Calculated properties

Formula; Space group; Case; Functional; Result
Hf5TaAg2; P-4m2; +2.4% uniaxial strain along [001]; PBEsol; "average DOS within approximately ±0.2 eV of the Fermi level 0.926 states/eV per atom; strain energy 7.992 meV atom⁻¹; σ (uniaxial, tension positive) 5.380 GPa"
Eu2O2S; P-3m1; -; PBEsol+SOC; "average DOS within approximately ±0.2 eV of the Fermi level 1.836 states/eV per atom; maximum site-projected spin moment 6.029 Bohr magnetons; magnitude of the largest atomic orbital magnetic moment 0.960 Bohr magnetons"
TiCoAgAl; P4mm; (110) surface, 16.1 Å film; PBEsol; average DOS within approximately ±0.2 eV of the Fermi level 0.817 states/eV per atom
C2CoLa; Amm2, No. 38; -; BEEF-vdW; "average DOS within approximately ±0.2 eV of the Fermi level 0.386 states/eV per atom; average electron speed at the Fermi level 1.862 10⁵ m/s"
Mo7Ru; Im-3m, No. 229; -; r2SCAN; "average DOS within approximately ±0.2 eV of the Fermi level 0.973 states/eV per atom; Hill shear modulus 112.7 GPa; E_VRH 297.7 GPa; C11 441.1 GPa; C12 193.9 GPa; C44 106.0 GPa"
Ru3Pt; Imm2; +3% shear strain between [100] and [010]; PBEsol; "average DOS within approximately ±0.2 eV of the Fermi level 1.054 states/eV per atom; average electron speed at the Fermi level 3.913 10⁵ m/s; strain energy 4.650 meV atom⁻¹; shear stress 3.646 GPa"
CrHf2N3; Immm, No. 71; under biaxial strain of +1.5% in the (001) plane; OFR2; "average DOS within approximately ±0.2 eV of the Fermi level 0.273 states/eV per atom; spin polarization near the Fermi level -21.90 %; maximum site-projected spin moment 2.700 Bohr magnetons"
AuSbSn; P3m1, No. 156; under an applied pressure of 1.5 GPa; LDA; "average DOS within approximately ±0.2 eV of the Fermi level 0.418 states/eV per atom; average electron speed at the Fermi level 11.60 10⁵ m/s"